DFT results

We ran DFT (PBEsol) on intermetallic CoIr$_{2}$In$_{3}$ (No. 164) (lattice fixed to that of CoNi$_{2}$In$_{3}$) and found that its average DOS within approximately ±0.2 eV of the Fermi level is 0.467 states/eV per atom, its spin polarisation in the vicinity of the Fermi level is 41.92 %, its maximum local spin moment is 0.566 Bohr magnetons, its E$_{MCA}$ (positive: easy axis, negative: easy plane) is 0.021 meV atom⁻¹, its volumetric magnetocrystalline anisotropy K$_{mc}$ (positive for easy axis, negative for easy plane) is 0.228 MJ/m³ and its μ$_{orb}$ of the most magnetic element is 0.035 Bohr magnetons.
We ran DFT (r2SCAN) on BaNiCu2 (R3m) and found that its average DOS within approximately ±0.2 eV of the Fermi level is 0.547 states/eV per atom and its mean Fermi speed is 4.954 10⁵ m/s.
We ran DFT (LDA) on intermetallic NbPd$_{2}$Au (No. 166) and found that its average DOS within approximately ±0.2 eV of the Fermi level is 0.749 states/eV per atom and its mean Fermi speed is 5.177 10⁵ m/s.
We ran DFT (PBEsol) on As1 Gd2 O2 (No. 139) and found that its average DOS within approximately ±0.2 eV of the Fermi level is 0.173 states/eV per atom, its spin polarisation in the vicinity of the Fermi level is -2.81 %, its arithmetic mean of the Voigt and Reuss shear moduli is 32.48 GPa, its E$_{VRH}$ is 85.46 GPa, its C11 is 148.4 GPa and its C12 is 64.96 GPa.
We ran DFT (r2SCAN) on In1 La4 Sb1 Se2 (No. 10) and found that its average DOS within approximately ±0.2 eV of the Fermi level is 0.382 states/eV per atom, its arithmetic mean of the Voigt and Reuss shear moduli is 28.96 GPa, its E$_{VRH}$ is 74.21 GPa, its Hill-averaged Poisson ratio is 0.281, its longitudinal wave velocity of the polycrystalline aggregate is 3.934 km/s and its polycrystalline transverse sound velocity is 2.170 km/s.
When Nb8Ag (I4/mmm) is calculated with DFT (LDA), the average DOS within approximately ±0.2 eV of the Fermi level is 0.991 states/eV per atom.
When intermetallic VCo$_{2}$Pt (No. 123) is calculated with DFT (r2SCAN) (remark: doubtful), the average DOS within approximately ±0.2 eV of the Fermi level is 0.630 states/eV per atom, the mean Fermi speed is 3.031 10⁵ m/s, the spin polarisation in the vicinity of the Fermi level is -88.75 %, the arithmetic mean of the Voigt and Reuss shear moduli is 131.1 GPa, the E$_{VRH}$ is 321.5 GPa and the C11 is 342.5 GPa.
We ran hybrid DFT (HSE06) on a (110)-oriented slab of intermetallic V$_{4}$WRu (film thickness ~8 Å) and found that its average DOS within approximately ±0.2 eV of the Fermi level is 0.662 states/eV per atom.
When C1 Mn6 N2 (No. 162) (at 10 gigapascals) is calculated with DFT (r2SCAN), the average DOS within approximately ±0.2 eV of the Fermi level is 0.488 states/eV per atom, the spin polarisation in the vicinity of the Fermi level is 4.37 % and the maximum local spin moment is 2.377 Bohr magnetons.
When intermetallic NiLi$_{7}$ (No. 225) is calculated with OFR2, the average DOS within approximately ±0.2 eV of the Fermi level is 0.429 states/eV per atom.
When rock-salt TiC (No. 225) (uniaxial strain ∥ [110]: +0.5%) is calculated with hybrid DFT (HSE06), the average DOS within approximately ±0.2 eV of the Fermi level is 0.092 states/eV per atom.
We ran r2SCAN-L on a (111)-oriented slab of intermetallic TiRh$_{3}$ (~13 Å thick, outermost Rh replaced by Ir) and found that its average DOS within approximately ±0.2 eV of the Fermi level is 0.995 states/eV per atom.